Computed values

α-lead orthovanadate (C2, No. 5)
functional: PET-OMat-S (machine-learned potential)
volume of the unit cell (26 atoms): 424.4 Å³